Calculated properties

Task: estimate the r2SCAN+U shifted to the HSE06 gap result for Cs₃FeO₃ (space group No. 14).
Answer: direct absorption onset at α = 1 μm⁻¹ 3.73 eV, computed onset–gap separation (E_onset − E_gap) 0.19 eV, direct absorption onset at α = 10 μm⁻¹ 4.13 eV, direct-transition absorption coefficient α(589 nm) 0.00 per μm and ideal solar conversion efficiency of a 0.5 micron thick PV cell without phonon-assisted absorption 0.6 %

Q: What does r2SCAN shifted to the HSE06 gap give for Gd2W3O12 (space group Pbcn)?
A: The direct absorption onset at α = 1 μm⁻¹ is 6.25 eV, the computed onset–gap separation (E_onset − E_gap) is 0.06 eV, the direct absorption onset at α = 10 μm⁻¹ is 6.35 eV, the direct-transition absorption coefficient α(589 nm) is 0.00 per μm and the ideal solar conversion efficiency of a 0.5 micron thick PV cell without phonon-assisted absorption is 0.0 %.

Task: estimate the r2SCAN+rVV10 shifted to the HSE06 gap result for C8H10O3 (space group P-1).
Answer: direct absorption onset at α = 1 μm⁻¹ 4.50 eV, computed onset–gap separation (E_onset − E_gap) 0.10 eV, direct absorption onset at α = 10 μm⁻¹ 4.61 eV, direct-transition absorption coefficient α(589 nm) 0.00 per μm and ideal solar conversion efficiency of a 0.5 micron thick PV cell without phonon-assisted absorption 0.0 %

Q: What does r2SCAN+rVV10 shifted to the HSE06 gap give for Rb2Mg3Br8 (space group C2/m)?
A: The direct absorption onset at α = 1 μm⁻¹ is 5.23 eV, the computed onset–gap separation (E_onset − E_gap) is 0.10 eV, the direct absorption onset at α = 10 μm⁻¹ is 6.38 eV, the direct-transition absorption coefficient α(589 nm) is 0.00 per μm and the ideal solar conversion efficiency of a 0.5 micron thick PV cell without phonon-assisted absorption is 0.0 %.

Task: estimate the r2SCAN+rVV10 shifted to the HSE06 gap result for Rb₂KCdCl₅ (space group No. 71).
Answer: direct absorption onset at α = 1 μm⁻¹ 5.32 eV, computed onset–gap separation (E_onset − E_gap) 0.37 eV, direct absorption onset at α = 10 μm⁻¹ 6.05 eV, direct-transition absorption coefficient α(589 nm) 0.00 per μm and ideal solar conversion efficiency of a 0.5 micron thick PV cell without phonon-assisted absorption 0.0 %

Task: estimate the r2SCAN shifted to the HSE06 gap result for Rb2LaReN4 (space group I-4).
Answer: direct absorption onset at α = 1 μm⁻¹ 3.00 eV, computed onset–gap separation (E_onset − E_gap) 0.12 eV, direct absorption onset at α = 10 μm⁻¹ 3.42 eV, direct-transition absorption coefficient α(589 nm) 0.00 per μm and ideal solar conversion efficiency of a 0.5 micron thick PV cell without phonon-assisted absorption 4.4 %

Task: estimate the r2SCAN+U shifted to the HSE06 gap result for CsBa₂CoO₄ (space group No. 63).
Answer: direct absorption onset at α = 1 μm⁻¹ 3.17 eV, computed onset–gap separation (E_onset − E_gap) 0.24 eV, direct absorption onset at α = 10 μm⁻¹ 3.89 eV, direct-transition absorption coefficient α(589 nm) 0.00 per μm and ideal solar conversion efficiency of a 0.5 micron thick PV cell without phonon-assisted absorption 3.4 %

Task: estimate the r2SCAN shifted to the HSE06 gap result for calcium metagermanate (space group No. 2).
Answer: direct absorption onset at α = 1 μm⁻¹ 5.33 eV, computed onset–gap separation (E_onset − E_gap) 0.10 eV, direct absorption onset at α = 10 μm⁻¹ 6.24 eV, direct-transition absorption coefficient α(589 nm) 0.00 per μm and ideal solar conversion efficiency of a 0.5 micron thick PV cell without phonon-assisted absorption 0.0 %

Task: estimate the r2SCAN+rVV10 shifted to the HSE06 gap result for RbHf₂Br₉ (space group No. 13).
Answer: direct absorption onset at α = 1 μm⁻¹ 4.26 eV, computed onset–gap separation (E_onset − E_gap) 0.18 eV, direct absorption onset at α = 10 μm⁻¹ 4.42 eV, direct-transition absorption coefficient α(589 nm) 0.00 per μm and ideal solar conversion efficiency of a 0.5 micron thick PV cell without phonon-assisted absorption 0.0 %

Q: What does r2SCAN shifted to the HSE06 gap give for BaCmSi₄N₇ (space group No. 186)?
A: The direct absorption onset at α = 1 μm⁻¹ is 4.48 eV, the computed onset–gap separation (E_onset − E_gap) is 0.67 eV, the direct absorption onset at α = 10 μm⁻¹ is 4.97 eV, the direct-transition absorption coefficient α(589 nm) is 0.00 per μm and the ideal solar conversion efficiency of a 0.5 micron thick PV cell without phonon-assisted absorption is 0.0 %.

Task: estimate the r2SCAN+rVV10 shifted to the HSE06 gap result for C10H9NO6Zn (space group P-1).
Answer: direct absorption onset at α = 1 μm⁻¹ 4.67 eV, computed onset–gap separation (E_onset − E_gap) 0.06 eV, direct absorption onset at α = 10 μm⁻¹ 4.91 eV, direct-transition absorption coefficient α(589 nm) 0.00 per μm and ideal solar conversion efficiency of a 0.5 micron thick PV cell without phonon-assisted absorption 0.0 %

Task: estimate the r2SCAN+U shifted to the HSE06 gap result for LiV(HPO₄)₂ (space group No. 18).
Answer: direct absorption onset at α = 1 μm⁻¹ 3.33 eV, computed onset–gap separation (E_onset − E_gap) 0.24 eV, direct absorption onset at α = 10 μm⁻¹ 5.21 eV, direct-transition absorption coefficient α(589 nm) 0.00 per μm and ideal solar conversion efficiency of a 0.5 micron thick PV cell without phonon-assisted absorption 1.9 %

Q: What does r2SCAN+rVV10 shifted to the HSE06 gap give for C₉H₁₂N₄O₂S (space group No. 12)?
A: The direct absorption onset at α = 1 μm⁻¹ is 4.15 eV, the computed onset–gap separation (E_onset − E_gap) is 0.42 eV, the direct absorption onset at α = 10 μm⁻¹ is 4.31 eV, the direct-transition absorption coefficient α(589 nm) is 0.00 per μm and the ideal solar conversion efficiency of a 0.5 micron thick PV cell without phonon-assisted absorption is 0.0 %.

Q: What does r2SCAN+U shifted to the HSE06 gap give for K₃FeO₃ (space group No. 12)?
A: The direct absorption onset at α = 1 μm⁻¹ is 3.84 eV, the computed onset–gap separation (E_onset − E_gap) is 0.19 eV, the direct absorption onset at α = 10 μm⁻¹ is 4.32 eV, the direct-transition absorption coefficient α(589 nm) is 0.00 per μm and the ideal solar conversion efficiency of a 0.5 micron thick PV cell without phonon-assisted absorption is 0.4 %.

Task: estimate the r2SCAN shifted to the HSE06 gap result for Ca3Ag2F8 (space group P2/m).
Answer: direct absorption onset at α = 1 μm⁻¹ 4.41 eV, computed onset–gap separation (E_onset − E_gap) 0.36 eV, direct absorption onset at α = 10 μm⁻¹ 7.26 eV, direct-transition absorption coefficient α(589 nm) 0.00 per μm and ideal solar conversion efficiency of a 0.5 micron thick PV cell without phonon-assisted absorption 0.0 %

Q: What does r2SCAN shifted to the HSE06 gap give for BaSnV2O8 (space group P-3)?
A: The direct absorption onset at α = 1 μm⁻¹ is 5.08 eV, the computed onset–gap separation (E_onset − E_gap) is 0.12 eV, the direct absorption onset at α = 10 μm⁻¹ is 5.30 eV, the direct-transition absorption coefficient α(589 nm) is 0.00 per μm and the ideal solar conversion efficiency of a 0.5 micron thick PV cell without phonon-assisted absorption is 0.0 %.